DFT (r2SCAN) gives La6TeO12 (R-3) an ε∞ of 4.06, an ionic contribution to the dielectric constant of 13.2, a refractive index (RI) of 2.02, a n_max − n_min of 0.016, an electronic zero-frequency reflectivity R(0) of 0.113 and an electronic polarizability αe of 37.1 Å³ per formula unit.
hybrid DFT (HSE06) predicts that La(BF4)3 (P6_3/m) has an ε∞ of 1.87, a refractive index (RI) of 1.37, a n_max − n_min of 0.019, an electronic zero-frequency reflectivity R(0) of 0.024 and an electronic polarizability αe of 11.4 Å³ per formula unit.
r2SCAN+U and HSE06 gives Ca2CrRuO6 (C2/m) an ε∞ of 6.33, an ionic contribution to the dielectric constant of 18.4, a refractive index (RI) of 2.52, a n_max − n_min of 0.039, an electronic zero-frequency reflectivity R(0) of 0.186 and an electronic polarizability αe of 16.9 Å³ per formula unit.
r2SCAN and r2SCAN+rVV10 gives NH4AgMoS4 (I-4) (remark: has imaginary modes) an ε∞ of 5.60, a refractive index (RI) of 2.37, a n_max − n_min of 0.268, an electronic zero-frequency reflectivity R(0) of 0.165, an electronic polarizability αe of 26.0 Å³ per formula unit and a highest polar longitudinal optical phonon frequency of 3372 cm-1.
hybrid DFT (HSE06) predicts that Na2[B(OH)4]Cl (P4/nmm) has an ε∞ of 2.28, a refractive index (RI) of 1.51, a n_max − n_min of 0.015, an electronic zero-frequency reflectivity R(0) of 0.041 and an electronic polarizability αe of 8.91 Å³ per formula unit. Experiment gives it a refractive index of 1.519 (teepleite, at 589 nm, in the basal plane).
DFT (r2SCAN) predicts that silver tantalate (AgTaO3) (R-3c) (remark: has imaginary modes) has an ε∞ of 5.94, a refractive index (RI) of 2.44, a n_max − n_min of 0.003, an electronic zero-frequency reflectivity R(0) of 0.175, an electronic polarizability αe of 8.99 Å³ per formula unit and a highest polar longitudinal optical phonon frequency of 769 cm-1.
PBEsol+U predicts that MnV3(PO4)4 (Pm) has an ε∞ of 5.73, a refractive index (RI) of 2.39, a n_max − n_min of 0.323, an electronic zero-frequency reflectivity R(0) of 0.169, an electronic polarizability αe of 40.7 Å³ per formula unit and a highest polar longitudinal optical phonon frequency of 1218 cm-1.
hybrid DFT (HSE06) predicts that palladium phosphide sulfide (PdPS) (Pbcn) has an ε∞ of 10.3, a refractive index (RI) of 3.21, a n_max − n_min of 0.884, an electronic zero-frequency reflectivity R(0) of 0.276 and an electronic polarizability αe of 9.81 Å³ per formula unit.